With BEEF-vdW, we obtain for monoclinic InAsS (#11) (uniaxial strain ∥ [100]: +2.4%) a minimum optical phonon frequency ω_min at the Γ point (imaginary modes negative) of 46.62 cm⁻¹.
Calculations on zinc-blende SiGe (+2.4% biaxial (110) strain at constant perpendicular cell length) with DFT-PBEsol yield a minimum optical phonon frequency ω_min at the Γ point (imaginary modes negative) of 382.1 cm⁻¹.